With DFT (LDA), we obtain for RbKMgGeO4 (I-4) a Hill shear modulus of 20.16 GPa, an aggregate Young's modulus Y (VRH) of 54.67 GPa, an elastic stiffness coefficient c11 of 139.9 GPa, an elastic stiffness coefficient c12 of 35.71 GPa, an elastic stiffness coefficient c13 of 54.34 GPa and an elastic stiffness coefficient c33 of 57.09 GPa.
Calculations on FeRh4Zn2Sn (P4/mmm) with DFT (PBEsol) yield a Hill shear modulus of 88.60 GPa, an aggregate Young's modulus Y (VRH) of 232.5 GPa, an elastic stiffness coefficient c11 of 340.1 GPa, an elastic stiffness coefficient c12 of 113.3 GPa, an elastic stiffness coefficient c13 of 164.1 GPa and an elastic stiffness coefficient c33 of 294.3 GPa.
With GAM, we obtain for GaAuNi2 (#225) (remark: doubtful: the cell is unstable against strain in DFT) a Hill shear modulus of 28.58 GPa, an aggregate Young's modulus Y (VRH) of 80.20 GPa, an elastic stiffness coefficient c11 of 140.3 GPa, an elastic stiffness coefficient c12 of 136.6 GPa, an elastic stiffness coefficient c44 of 86.70 GPa and a Poisson's ratio (Voigt–Reuss–Hill average) of 0.403.
With PET-OMAD-S (machine-learned potential), we obtain for Ga2TlAg3S6 (#82) a Hill shear modulus of 18.18 GPa, an aggregate Young's modulus Y (VRH) of 49.77 GPa, an elastic stiffness coefficient c11 of 79.65 GPa, an elastic stiffness coefficient c12 of 57.67 GPa, an elastic stiffness coefficient c13 of 55.26 GPa and an elastic stiffness coefficient c33 of 74.16 GPa.
Calculations on PbNb2O6 (lead metaniobate) (#12) with DFT (r2SCAN) yield a Hill shear modulus of 44.73 GPa, an aggregate Young's modulus Y (VRH) of 116.3 GPa, a Poisson's ratio (Voigt–Reuss–Hill average) of 0.301, a polycrystalline longitudinal elastic wave velocity v_l of 5.084 km s⁻¹ and a transverse sound velocity v_t of the polycrystalline aggregate of 2.714 km s⁻¹. Measurements on PbNb2O6 (Amm2) find a Young's modulus of 60 GPa (poled ceramic, along poling axis). Measurements on PbNb2O6 (phase not stated) find a longitudinal speed of sound of 3300 m/s (ceramic).
With MACE-MPA-0 (machine-learned potential), we obtain for AgNaSe (#67) (remark: doubtful: it relaxed to a cell whose proportions differ from the given one's by over 8%) a Hill shear modulus of 5.79 GPa, an aggregate Young's modulus Y (VRH) of 16.08 GPa, a Poisson's ratio (Voigt–Reuss–Hill average) of 0.390, a polycrystalline longitudinal elastic wave velocity v_l of 2.790 km s⁻¹, a transverse sound velocity v_t of the polycrystalline aggregate of 1.187 km s⁻¹ and a Debye temperature (elastic) of 131.1 K.
With rigid-ion Morse (force field), we obtain for Al2CaGe2O8 (#147) a Hill shear modulus of 43.00 GPa, an aggregate Young's modulus Y (VRH) of 113.2 GPa, an elastic stiffness coefficient c11 of 179.5 GPa, an elastic stiffness coefficient c12 of 92.93 GPa, an elastic stiffness coefficient c13 of 52.73 GPa and an elastic stiffness coefficient c33 of 172.9 GPa.
With PET-OMat-S (machine-learned potential), we obtain for Zn3IrSc4 (#123) a Hill shear modulus of 42.64 GPa, an aggregate Young's modulus Y (VRH) of 110.2 GPa, an elastic stiffness coefficient c11 of 159.8 GPa, an elastic stiffness coefficient c12 of 36.78 GPa, an elastic stiffness coefficient c13 of 71.15 GPa and an elastic stiffness coefficient c33 of 118.8 GPa.
Calculations on Al2BP2As (#156) with PET-MAD-S 1.6+D3(BJ) (machine-learned potential) yield a Hill shear modulus of 60.99 GPa, an aggregate Young's modulus Y (VRH) of 150.6 GPa, an elastic stiffness coefficient c11 of 174.8 GPa, an elastic stiffness coefficient c12 of 50.85 GPa, an elastic stiffness coefficient c13 of 44.33 GPa and an elastic stiffness coefficient c33 of 227.2 GPa.
With DFT (PBEsol), we obtain for La4S4TeSe (#12) a Hill shear modulus of 14.02 GPa, an aggregate Young's modulus Y (VRH) of 38.38 GPa, a largest normal-mode wavenumber at the simulation cell's Brillouin-zone center of 288.8 cm-1, a La2S2Te–La2S2Se mixing energy (Immm endmembers as reference) of 8.71 meV atom⁻¹, a Poisson's ratio (Voigt–Reuss–Hill average) of 0.369 and a polycrystalline longitudinal elastic wave velocity v_l of 3.909 km s⁻¹.
Calculations on IrNbTa2 (#40) with PET-OMAD-S (machine-learned potential) yield a Hill shear modulus of 105.0 GPa, an aggregate Young's modulus Y (VRH) of 272.7 GPa, a Poisson's ratio (Voigt–Reuss–Hill average) of 0.299, a polycrystalline longitudinal elastic wave velocity v_l of 4.775 km s⁻¹, a transverse sound velocity v_t of the polycrystalline aggregate of 2.556 km s⁻¹ and a Debye temperature (elastic) of 332.4 K.
Calculations on ordered ZnS0.6Te0.4 (#119) with Stillinger-Weber (force field) yield a Hill shear modulus of 26.62 GPa, an aggregate Young's modulus Y (VRH) of 72.35 GPa, an elastic stiffness coefficient c11 of 164.8 GPa, an elastic stiffness coefficient c12 of 59.98 GPa, an elastic stiffness coefficient c13 of 64.27 GPa and an elastic stiffness coefficient c33 of 92.90 GPa.